Q: What does r2SCAN meta-GGA give for half-Heusler TiCoSb (F-43m) (remark: −0.90 eV on another face)?
A: The adsorption energy of H by r2SCAN is -1.14 eV.